Crystal; Space group; Method; Remark; Result
tetragonal Hf₂ZrCo₃; P4/mmm, No. 123; DFT-PBEsol; doubtful; magnetic moment per formula unit 1.43 μB
orthorhombic TlNO₃ (thallium(I) nitrate); Pmmn, No. 59; DFT-r2SCAN; -; total spin moment 0.00 μB/formula unit
monoclinic ZrTi₃O₈; P2/c, No. 13; HSEsol; -; total magnetic moment 0.00 μB per formula unit
Mg5CdS6; P-3m1; r2SCANh; -; magnetic moment 0.00 μB/formula unit
LaCo2Si; R-3m; DFT-r2SCAN; -; net moment 0.00 μB/formula unit
monoclinic MnB₄ (manganese tetraboride); P2₁/c, No. 14; DFT-HSE06; in its own antiferromagnetic order; total magnetic moment 0.00 μB per formula unit
FeCo4Ga3; Pmmm; DFT-PBEsol; another spin order may be lower; net moment per formula unit 5.14 μB
rhombohedral Ba₂CuO₂Cl; R-3m, No. 166; DFT-r2SCAN; -; magnetic moment 0.00 μB/formula unit
Hf3V2Se9Te; P3m1; MS-B86bl; another spin order may be lower; total spin moment per formula unit 2.22 μB
full-Heusler Co₂FeAl; -; revTPSS; -; total magnetic moment 5.00 μB/formula unit
rhombohedral ZrCo₂; R-3m, No. 166; DFT-r2SCAN; -; magnetic moment per formula unit 2.23 μB
InVO2; C2/m; DFT-r2SCAN; the magnetic order is undecided; total spin moment per formula unit 1.8 μB
orthorhombic Sc₁₆WMo₇O₄₈; Fmmm, No. 69; r2SCANh; -; total magnetic moment 0.00 μB per formula unit
orthorhombic PbTe (lead telluride); Cmcm, No. 63; HSE06+D3; -; total magnetic moment 0.00 μB/formula unit
tetragonal Co₃Ir; P4/mmm, No. 123; DFT-PBEsol; "doubtful; another spin order may be lower"; magnetic moment 4.27 μB/formula unit
monoclinic CuAuSe₄; P2₁/m, No. 11; DFT-r2SCAN; -; magnetic moment 0.00 μB/formula unit
rhombohedral Ho₆WO₁₂; R-3, No. 148; DFT-r2SCAN; 4f moments left out; total spin moment 0.00 μB per formula unit
hexagonal VNiAs; P-62m, No. 189; DFT-r2SCAN; -; magnetic moment per formula unit 0.00 μB
tetragonal WPd₈; I4/mmm, No. 139; DFT-r2SCAN; -; total magnetization 0.00 μB per formula unit
monoclinic Li₄Sb₂S₅; C2/m, No. 12; DFT-r2SCAN; -; total magnetization 0.00 μB per formula unit
CoSnF6; R-3; r2SCAN+U; -; total spin moment 0.00 μB per formula unit
anti-ThCr2Si2-type Gd₂BiO₂; -; TM; other calculations of this phase find no net moment; net moment m per formula unit 13.97 μB
La7Al4Ge6; Cmmm; DFT-r2SCAN; -; total spin moment 0.00 μB/formula unit
SnGe4Te5; P21/m; r2SCAN+rVV10; -; total magnetic moment 0.00 μB/formula unit